Calculated properties

We ran r2SCAN meta-GGA on orthorhombic lanthanum yttriate in Pnma, #62 and found that its cell volume (Z = 4) is 305.6 Å³. When HfSi2 in P6422 is calculated with r2SCAN meta-GGA, the unit cell volume (Z = 3) is 144.1 Å³. We ran r2SCAN+rVV10 on Zr3N3SF in R-3m, #166 and found that its conventional cell volume (hexagonal axes, Z = 6) is 645.1 Å³ and its volume per atom is 13.44 Å³. We ran r2SCAN meta-GGA on CuPS in Pnma, #62 and found that its conventional cell volume (12 atoms) is 207.6 Å³. We ran DFT (PBEsol) on MgPbSSe in C2/m, #12 and found that its unit cell volume (Z = 4) is 365.7 Å³ and its volume per atom is 22.85 Å³. We ran DFT-LDA on CuSb in Fm-3m, #225 and found that its volume of the conventional unit cell is 148.5 Å³ and its number of atoms in the cell is 8. When Er3AlC3 in Pmma, #51 is calculated with r2SCAN+rVV10, the volume of the conventional unit cell is 238.3 Å³ and the number of formula units Z is 2. We ran PBE+U on Y2CrSbO7 in Imma, #74 and found that its cell volume is 545.6 Å³ and its number of formula units Z is 4. When Ge3Sn6C in R3m, #160 is calculated with r2SCAN meta-GGA, the conventional cell volume (hexagonal axes) is 824.8 Å³ and the number of formula units Z is 3. When TaTiRu10 in Pmmm is calculated with DFT (PBEsol), the volume of the conventional unit cell (Z = 1) is 166.9 Å³. When AgAl4 in P-6m2, #187 is calculated with DFT-LDA, the conventional cell volume (10 atoms) is 158.6 Å³. When GaAl2N3 in Imm2, #44 is calculated with DFT (PBEsol), the unit cell volume (Z = 2) is 129.4 Å³.